compound, symmetry, theory, result
sodium protactinium plutonium sulfide (Na4PaPu3S8), "R-3m, no. 166", HSE06 hybrid DFT, theoretical band gap in one spin channel 3.91 eV
francium rhenium chloride (Fr2ReCl6), "Fm-3m, no. 225", r²SCAN+rVV10, per-atom electron population of the occupied Re(5d) states 4.9; centre of gravity of the occupied Re 5d states with respect to the top of the valence band -2.94 eV; per-atom electron population of the occupied Cl(3p) states 5.5; centre of gravity of the occupied Cl 3p states with respect to the top of the valence band -2.67 eV
I-43m Pd16S7(110) on P63/mmc Ti2AlC(0001), -, r²SCAN+rVV10, W_sep 4.63 J/m2; shortest nearest-neighbour distance across the interface 2.34 Å; contact potential difference Φ(Pd16S7) − Φ(Ti2AlC) 0.28 eV
ordered Ba0.8Sr0.2O, "I4/mmm, no. 139", HSE06 hybrid DFT, theoretical Eg 3.39 eV